Crystal; Symmetry; Theory; Result
Ca3AgGa; Cmcm; DFT (r2SCAN); "unscreened plasma frequency 3.93 eV; Fermi-surface rms average of vF 4.96 ×10⁵ m/s; figure of merit ρ0λ 17.1 ×10⁻¹⁶ Ω m²; minimum plasma energy ħω_p 3.32 eV; ħω_p (max) 4.34 eV; product of bulk resistivity and mean free path (ρ0λ) along the optimal axis 14.4 ×10⁻¹⁶ Ω m²"
potassium manganate(V) (K3MnO4); I-42m; r²SCAN+U shifted to the HSE06 gap; "RI at 589 nm (polarization ⊥ c) 1.76; refractive index nc at 589 nm 1.75"
Li2PaTaO6; P2_1/c; DFT (r2SCAN); "number of 2p electrons per oxygen atom in filled states 4.8; centre of gravity of the occupied O 2p states with respect to the top of the valence band -1.96 eV"
Ba2RuPdGa6; R-3m; DFT (r2SCAN); "G-modulus 36.7 GPa; tensile modulus 94.6 GPa; Poisson ratio 0.29; density ρ 6.70 g/cc; K 74.6 GPa; elastic anisotropy (universal index) 1.1"